First-principles data

1. rhombohedral perovskite PrNiO₃: HSE06 hybrid DFT (remark: 4f moments left out) sizes of the largest moments within atomic spheres (Ni) 1.18 μB
2. Br8 Na1 Os2 in P1̄: HSE06 hybrid DFT sizes of the largest moments within atomic spheres (Os) 0.54 μB
3. Cr2 O7 Si2 in C2/m: HSE06 hybrid DFT sizes of the largest moments within atomic spheres (Cr) 2.48 μB
4. K2U3WO12 in P-1: HSE06 hybrid DFT sizes of the largest moments within atomic spheres (U) 0.89 μB
5. La1 Mo1 O6 Sr2 in P2₁/c: HSE06 hybrid DFT sizes of the largest moments within atomic spheres (Mo) 0.51 μB
6. Cl3 Li1 V1 in C2/m: HSE06 hybrid DFT sizes of the largest moments within atomic spheres (V) 2.50 μB
7. Br6 Mg1 V2 in C2/m: HSE06 hybrid DFT sizes of the largest moments within atomic spheres (V) 2.58 μB
8. S10 Ta4 Ti1 in R3m: HSE06 hybrid DFT sizes of the largest moments within atomic spheres (Ta) 0.36 μB
9. Bi1 Cr1 Ir1 O6 in P4₂nm: HSE06 hybrid DFT sizes of the largest moments within atomic spheres (Cr) 2.42 μB, sizes of the largest moments within atomic spheres (Ir) 0.48 μB
10. SrAgCoF6 in P42nm: HSE06 hybrid DFT sizes of the largest moments within atomic spheres (Co) 3.19 μB, sizes of the largest moments within atomic spheres (F) 0.13 μB
11. Br3 Cl1 Mn1 Tl2 in Immm: HSE06 hybrid DFT sizes of the largest moments within atomic spheres (Mn) 4.41 μB
12. Br8 Co2 Rb1 Sr1 in P1̄: HSE06 hybrid DFT sizes of the largest moments within atomic spheres (Co) 2.63 μB, sizes of the largest moments within atomic spheres (Br) 0.33 μB
13. Fe3 Ni1 O24 P6 V2 in P1: HSE06 hybrid DFT sizes of the largest moments within atomic spheres (Fe) 4.00 μB, sizes of the largest moments within atomic spheres (Ni) 1.72 μB, sizes of the largest moments within atomic spheres (V) 1.59 μB
14. K3Cr(OH)6 in R-3c: HSE06 hybrid DFT sizes of the largest moments within atomic spheres (Cr) 2.51 μB
15. Fe1 Nb1 O6 Ti1 in P4₂nm: HSE06 hybrid DFT sizes of the largest moments within atomic spheres (Fe) 4.06 μB
16. La2Co2O7 in I-4: HSE06 hybrid DFT sizes of the largest moments within atomic spheres (Co) 2.44 μB, sizes of the largest moments within atomic spheres (O) 0.15 μB
17. AgHg4F10 in C2/m: HSE06 hybrid DFT sizes of the largest moments within atomic spheres (Ag) 0.61 μB, sizes of the largest moments within atomic spheres (F) 0.11 μB
18. Ir2 O5 in C2/c: HSE06 hybrid DFT sizes of the largest moments within atomic spheres (O) 0.41 μB, sizes of the largest moments within atomic spheres (Ir) 0.29 μB
19. o-DyMnO₃: HSE06 hybrid DFT (remark: 4f moments left out) sizes of the largest moments within atomic spheres (Mn) 3.32 μB
20. Fe2 O7 Ti2 in C2/m: HSE06 hybrid DFT sizes of the largest moments within atomic spheres (Fe) 3.99 μB
21. C₂H₁₀Cl₄CuN₂ in P2₁/c: HSE06 hybrid DFT sizes of the largest moments within atomic spheres (Cu) 0.65 μB
22. Ag1 Ca1 Fe1 La1 O6 in P1: HSE06 hybrid DFT sizes of the largest moments within atomic spheres (Fe) 3.29 μB
23. Rb2CoF5 in Pmmm: HSE06 hybrid DFT sizes of the largest moments within atomic spheres (Co) 3.18 μB, sizes of the largest moments within atomic spheres (F) 0.12 μB
24. ZnIn2CrCl6 in Cm: HSE06 hybrid DFT sizes of the largest moments within atomic spheres (Cr) 3.41 μB
25. VF₃·3H₂O in R3m: HSE06 hybrid DFT sizes of the largest moments within atomic spheres (V) 1.53 μB
26. Be3 Ge3 Mn4 O12 S1 in P4̄3n: HSE06 hybrid DFT sizes of the largest moments within atomic spheres (Mn) 4.11 μB
27. hexagonal SrCoO₃: HSE06 hybrid DFT sizes of the largest moments within atomic spheres (Co) 0.97 μB [experiment: SrCoO3 (cubic perovskite, Pm-3m): ordered moment 2.5 μB (single crystal, for Co, high-pressure synthesis)]
28. F8 Li5 Ni1 in Cmmm: HSE06 hybrid DFT sizes of the largest moments within atomic spheres (Ni) 0.85 μB
29. Rb2Pt3NpO12 in R-3m: HSE06 hybrid DFT sizes of the largest moments within atomic spheres (O) 0.31 μB, sizes of the largest moments within atomic spheres (Pt) 0.27 μB
30. Cd1 F8 Mn2 Sr1 in Cmmm: HSE06 hybrid DFT sizes of the largest moments within atomic spheres (Mn) 4.25 μB
31. O7 Sr3 Ti1 V1 in I4mm: HSE06 hybrid DFT sizes of the largest moments within atomic spheres (V) 0.76 μB
32. Ca5 Cu1 O6 in C2/m: HSE06 hybrid DFT sizes of the largest moments within atomic spheres (Cu) 0.74 μB